Computed values

At the r2SCAN level, Ca2Ir2ZnIn3 (Cm) shows a DOS at E_F with SOC of 0.47 per eV per atom.
At the r2SCAN+rVV10 level, triclinic SrAg2NpCl8 (P-1) shows a hole effective mass m_h* at 3° from [001] of 2.4 m₀, a hole effective mass m_h* at 18° from the (100) normal of 5.3 m₀ and a m*_h (27° off [110]) of 13 m₀.
According to r2SCAN, tetragonal MnNi2Pd (P4/mmm) has a nearest-neighbour bond length d(Mn–Ni) of 2.60 Å and a nearest-neighbour bond length d(Ni–Pd) of 2.60 Å.
At the r2SCAN level, monoclinic Gd4O5 (C2) shows a crystallographic density D_x of 7.54 g/cm³, an E_hull (compound itself excluded from the hull) of 140 meV/atom, an E_coh of 6.67 eV atom⁻¹ and a density of states at the Fermi energy of 0.07 per eV per atom.
At the r2SCAN level, orthorhombic tantala (Pmma) shows a m_e* of 0.60 m₀.
According to HSE06, rhombohedral NiMoF6 (R-3) (-1.2% uniaxial strain along [0001]) has a theoretical E_g (direct) of 2.335 eV, a largest on-site spin moment of 1.803 Bohr magnetons, an elastic strain energy of 0.379 meV/atom and a uniaxial tensile stress (negative in compression) of -0.720 GPa.
At the PBEsol level, In2SeS (P2/m) (remark: doubtful: it relaxed to a cell whose proportions differ from the given one's by over 8%) shows a bulk modulus K of 33 GPa.
According to r2SCAN, rhombohedral LaMg2Al9 (R-3m) has a Fermi-level density of states of 0.46 per eV per atom.
At the PBEsol level, monoclinic RhPd3 (C2/m) shows a minimum nearest-neighbour distance for Rh of 2.694 Å.
According to rev-vdW-DF2, 1T'-TaTe2 (C2/m) has a crystallographic density D_x of 9.15 g/cm³, an E_hull (compound itself excluded from the hull) of -41 meV/atom and a density of states at the Fermi energy of 0.36 per eV per atom. As measured, TaTe2 (C2/m) has a density of 9.4 g/cm³.
At the r2SCAN level, hexagonal Hf5Sn3 (P6_3/mcm) shows a formation energy per atom of -0.43 eV atom⁻¹.
At the PBEsol+DMFT level, orthorhombic SrIrNi (Imma) (-1.6% uniaxial strain along [100]) shows a maximum dynamically screened moment of a d shell in the paramagnetic state of 0.166 Bohr magnetons, a maximum instantaneous local moment of a d shell of 0.974 Bohr magnetons and a mass enhancement m*/m of 1.450.
According to r2SCAN with HSE06 band edges, Mg on Li's site in Li3Zn2SbO6 (C2/m) (site 4g at 0 0.33 0, in the growth that favours it most) (remark: further charges may be stable) has a formation energy at the VBM for charge state +1 of -2.48 eV and a formation energy at the VBM for charge state -1 of 6.30 eV.
At the r2SCAN level, cubic praseodymium(III) oxide (Ia-3) shows a frequency ω of the strongest infrared-active mode of 249 1/cm, an integrated molar absorption coefficient of the strongest IR band of 1811 km/mol, a sum of infrared (IR) band intensities of 4380 km/mol and a maximum polar-mode LO frequency ω_LO of 559 1/cm.
At the r2SCAN with HSE06 band edges level, a substitutional P impurity at the Si site (P_Si) in delta-strontium metasilicate (site 2i at 0.27 0.77 0.98) shows a number of unpaired electrons (q = +1) of 0.00, a number of unpaired electrons (q = 0) of 1 and a number of unpaired electrons (q = -1) of 0.00.
According to r2SCAN+rVV10, AlSnBrCl4 (C2/m) has a linear pressure coefficient of E_g of 11.6 meV/GPa, a theoretical V(dE_g/dV) of -0.13 eV, a theoretical hydrostatic deformation potential of the lowest direct gap (dE/d ln V) of -0.24 eV and a bulk modulus (K) of 11.6 GPa.